orthorhombic GaSr₄ON₃ in Pbca, orthorhombic
functional: r2SCAN
B/G ratio: 1.75
longitudinal acoustic velocity: 4.98 km/s
shear-wave speed cs: 2.83 km/s
Debye velocity: 3.15 km/s
Debye characteristic temperature: 360 K
minimum lattice thermal conductivity: 0.87 W m-1 K-1

KLi2LaI6 in R3
functional: r2SCAN+rVV10
Li–I nearest-neighbor distance: 2.95 Å
La–I nearest-neighbor distance: 3.18 Å
K–I nearest-neighbor distance: 3.37 Å

monoclinic RbVO₂(SeO₄)·3H₂O in P2₁, monoclinic, hole carriers
functional: HSE06 with spin–orbit coupling
remark: The holes are so heavy that they may hop rather than move in bands, which the calculation assumes
maximum S²σ/τ at 300 K: 1.6 ×10¹⁰ W/(m K² s)
maximum S²σ/τ at 600 K: 0.93 ×10¹⁰ W/(m K² s)
maximum S²σ/τ at 900 K: 0.78 ×10¹⁰ W/(m K² s)

tetragonal NiPu₂Sb₄ in P4̄m2, tetragonal
functional: r2SCAN+rVV10
average QTAIM charge of Pu: 1.36 e
average QTAIM charge of Ni: -0.51 e
average QTAIM charge of Sb: -0.55 e

orthorhombic IrCo₄ in Imma, orthorhombic
functional: r2SCAN
ħω_p: 4.67 eV
√⟨v_F²⟩: 3.90 ×10⁵ m/s
ρλ: 11.2 ×10⁻¹⁶ Ω m²
lowest plasma frequency ωp: 4.57 eV
ħω_p (max): 4.81 eV
figure of merit ρλ along the optimal transport axis: 10.2 ×10⁻¹⁶ Ω m²

triclinic C₄₀H₂₄N₆O₈Zn₂ in P1̄, triclinic
functional: r2SCAN+rVV10
electron mass 10° off the [011] direction: 4.3 m₀
mn* at 12° to the bc-plane normal: 7.8 m₀
electron mass 14° off the [011̄] direction: 12 m₀

orthorhombic IrY₃C₄ in Immm, orthorhombic, Ir-193 Mossbauer data
functional: r2SCAN
Ir Mössbauer isomer shift with respect to iridium metal: 0.35 mm/s

melt-quenched amorphous Ta₂O₅-doped HfO₂ (22 mol% Ta₂O₅)
functional: r2SCAN
remark: a learned potential made the glass
dielectric constant κ (static): 19.650

orthorhombic Sn₂AgMg₂ in Cmmm, orthorhombic
functional: r2SCAN
DOS at the Fermi level: 0.41 per eV per atom

rhombohedral RbScSe₂O₇ in R3̄m, rhombohedral
functional: r2SCAN
B/G ratio: 1.85
longitudinal acoustic velocity: 3.96 km/s
shear-wave speed cs: 2.22 km/s
Debye velocity: 2.47 km/s
Debye characteristic temperature: 288 K
minimum lattice thermal conductivity: 0.72 W m-1 K-1

cubic W₃Ti in Fm3̄m, cubic, (111) surface plane, terminated by a half-occupied layer of Ti over W
functional: r2SCAN
E_surf: 3.32 J/m²

orthorhombic YbO₂H₂Cl in Pnma, orthorhombic
functional: r2SCAN+rVV10 shifted to the HSE06 gap
RI (long-wavelength limit): 1.78
optical permittivity ε_opt: 3.15
index of refraction n for 589 nm light: 1.80
Δn (long-wavelength limit): 0.035
optical birefringence at 589 nm: 0.036
Abbe number (νd): 41

MgZrCo2Ni2 in P-4m2, 2 + 2 superlattice
functional: PBEsol
near-Fermi-level density of states (DOS, window half-width ≈ 0.4 eV): 0.958 states/eV per atom
near-EF spin polarization: -24.05 %
maximum local spin moment: 0.751 μ_B
magneto-crystalline anisotropy energy per atom (positive values indicate an easy axis): -0.021 meV/atom
MAE per unit volume (positive for easy-axis anisotropy): -0.268 MJ/m³
orbital contribution to the magnetic moment of the most magnetic element: 0.050 μ_B

HgZn4S3Se2 in Imm2
functional: LDA
volume per atom: 21.1 Å^3/atom

rhombohedral ZnFe₈Zr₃ in R3m, rhombohedral
functional: r2SCAN
bulk modulus B0: 129 GPa

tetragonal Al₄RhNi₃ in P4/mmm, tetragonal
functional: r2SCAN
remark: metallic, and in good metals electrons carry most of the heat
electronic heat conductivity λe at 300 K by the Wiedemann–Franz–Lorenz law: 98 W m-1 K-1
B/G ratio: 1.94
longitudinal acoustic velocity: 6.90 km/s
shear-wave speed cs: 3.81 km/s
Debye velocity: 4.25 km/s
Debye characteristic temperature: 550 K
minimum lattice thermal conductivity: 1.5 W m-1 K-1

Sc6As2Te3Se in C2/m
functional: r2SCAN
shear modulus G: 49.4 GPa
E-modulus: 122 GPa
Poisson ratio: 0.24
mass density: 5.32 g/cc
bulk modulus (K): 76.8 GPa
universal anisotropy: 0.57

CuGaSe₂(101)/Ba₂ZnN₂(110) junction
functional: r2SCAN+rVV10
W_sep: 1.34 J/m²
smallest cross-interface atomic separation: 1.90 Å
interface dipole potential: 2.69 eV

Sr2Ag3InGe4 in P-4m2
functional: r2SCAN
mean Sr Bader volume: 19.5 Å^3
mean Ag Bader volume: 22.4 Å^3
mean In Bader volume: 22.2 Å^3
mean Ge Bader volume: 23.8 Å^3

CaHAsO4·H2O in Pbcn
functional: r2SCAN+rVV10
energy above hull (E_hull): 5 meV/atom
E_coh: 4.41 eV atom⁻¹
mass density: 3.08 g/cc
experimental value: density = 2.971 g/cm³ (haidingerite, X-ray density)

zinc-blende GaP
functional: HSE06+D3
net magnetization: 0.00 Bohr magnetons per atom

rhombohedral ZnSrOSe in R3m, rhombohedral, gap: G0W0, wavelength: 193, period: 100, width: 30, height: 150
functional: r2SCAN with the gap of G₀W₀@r2SCAN, with independent particles
n_film(193 nm): 2.51
k (film, λ = 193 nm): 1.05

monoclinic Cd₂K₂SeS₂ in C2/m, monoclinic
functional: r2SCAN+rVV10 shifted to the HSE06 gap
refractive index at 589 nm at 24° to the c axis: 2.15
nb(589 nm): 2.26
refractive index at 589 nm in a direction 56° from the a axis: 2.46

trigonal In₇NbS₂ in P3̄m1, trigonal
functional: r2SCAN
volume per atom: 24.4 Å^3/atom